Computed values

Compound	Symmetry	Case	Method	Remark	Result
Mg4HgZnTe6	P3m1, no. 156	-	PBEsol	-	hole mass (harmonic mean over directions) 0.233 m_e; shear modulus (Hill average) 12.49 GPa; Young's modulus (Hill average) 33.82 GPa; elastic constant C11 56.18 GPa; elastic constant C12 31.49 GPa
Ca2CdZn3Te6	P3m1, no. 156	-	r2SCAN	-	hole mass (harmonic mean over directions) 0.377 m_e
Cs4Li4Te3Se	I4mm, no. 107	-	rMGGAC	-	hole mass (harmonic mean over directions) 0.949 m_e
Mg2CdAs2O8	P-1, no. 2	-	MS-B86bl	doubtful	hole mass (harmonic mean over directions) 3.496 m_e
YLiSe2	P-3m1	-	r2SCAN	-	hole mass (harmonic mean over directions) 0.456 m_e
MgPtO3	Cmcm, no. 63	-	mBJ	doubtful	hole mass (harmonic mean over directions) 2.636 m_e
C16H6Cl2N4	P2_1/c, no. 14	pressurized to 4 GPa	r2SCAN+D3(BJ)	-	hole mass (harmonic mean over directions) 1.805 m_e
NaSe	P6_3/mmc, no. 194	-	r2SCAN	-	hole mass (harmonic mean over directions) 0.689 m_e; shear modulus (Hill average) 14.06 GPa; Young's modulus (Hill average) 35.58 GPa; elastic constant C11 48.02 GPa; elastic constant C12 22.31 GPa; elastic constant C13 9.80 GPa
W3MoO12	I4mm, no. 107	pressurized to 12 GPa	mTASK	doubtful	hole mass (harmonic mean over directions) 1.486 m_e
Na2AgAsSeS3	Cm, no. 8	-	r2SCAN	doubtful	hole mass (harmonic mean over directions) 1.620 m_e
YAuOS	Cmme	-	TASK	doubtful	hole mass (harmonic mean over directions) 0.348 m_e
BaSrCl4	P4/nmm, no. 129	2:2 superlattice	LDA+SOC	doubtful	hole mass (harmonic mean over directions) 1.170 m_e
MgAg2TiS4	I-42m	-	r2SCAN	-	hole mass (harmonic mean over directions) 1.994 m_e
RbLiZrF6	P312, no. 149	-	SCAN+rVV10	doubtful	hole mass (harmonic mean over directions) 5.436 m_e
Be2Cu4SnGeS8	C2, no. 5	-	PBEsol+U	-	hole mass (harmonic mean over directions) 0.459 m_e
CaSc2Te4	I422	-	r2SCAN	-	hole mass (harmonic mean over directions) 0.665 m_e